Computed values

Mn3CrO8 (space group R-3m) was studied in r2SCAN + SOC, where its Cr orbital moment for magnetization along the a axis equals -0.043 μ_B.
Within r2SCAN + SOC, MgCrF6 (space group P312) is found to have an orbital magnetic moment of chromium with spins along c of -0.023 μ_B and an orbital magnetic moment of chromium with spins along [1 −1 0] of -0.046 μ_B.
Within r2SCAN + SOC, CrTaO4 (space group P21/c) is found to have a Cr orbital moment for magnetization along the b axis of -0.029 μ_B.
Within r2SCAN + SOC, Mo3Cr (space group Fm-3m) is found to have a Cr orbital moment for magnetization along the a axis of -0.006 μ_B.
Hf2VAl (space group P4/mmm) was studied in r2SCAN + SOC, where its Hf orbital moment for magnetization along the a axis equals -0.020 μ_B and its V orbital moment for magnetization along the a axis equals -0.086 μ_B.
Within r2SCAN + SOC, double perovskite Sr2CrOsO6 (space group R-3) is found to have an orbital magnetic moment of chromium with spins along c of -0.023 μ_B, an orbital magnetic moment of oxygen with spins along c of 0.007 μ_B, a Cr orbital moment for magnetization along the a axis of -0.023 μ_B and an O orbital moment for magnetization along the a axis of 0.007 μ_B.
CaCuO2 (space group C2/m) was studied in r2SCAN + SOC, where its Cu orbital moment for magnetization along the b axis equals 0.024 μ_B and its Cu orbital magnetic moment (spin quantization axis along [0.24 0 1]) equals 0.023 μ_B.
Within r2SCAN + SOC, Fe2RhPt (space group P4/mmm) is found to have an orbital magnetic moment of iron with spins along c of 0.057 μ_B.